Computed values

r2SCAN predicts that orthorhombic Ca8Pt3Au2 (space group Cmmm) has a density of states at the Fermi level with spin-orbit coupling of 0.40 per eV per atom.
r2SCAN predicts that Cu2Ag3Au2 (space group Cmmm) has a density of states at the Fermi level with spin-orbit coupling of 0.27 per eV per atom.
r2SCAN gives trigonal Au4In2AlSn3 (space group P3m1) a density of states at the Fermi level with spin-orbit coupling of 0.31 per eV per atom.
r2SCAN+rVV10 gives orthorhombic RaAsF (space group Cmcm) a density of states at the Fermi level with spin-orbit coupling of 0.17 per eV per atom.
r2SCAN predicts that orthorhombic Zr3NiIr2InGa2 (space group Amm2) has a density of states at the Fermi level with spin-orbit coupling of 0.37 per eV per atom.
r2SCAN predicts that orthorhombic Y6Rh2Au (space group Immm) has a density of states at the Fermi level with spin-orbit coupling of 0.94 per eV per atom.
r2SCAN gives orthorhombic Y2Pt3Ga5 (space group Cmc2_1) a density of states at the Fermi level with spin-orbit coupling of 0.40 per eV per atom.
r2SCAN gives orthorhombic MnPd4Au (space group Cmmm) a density of states at the Fermi level with spin-orbit coupling of 0.61 per eV per atom.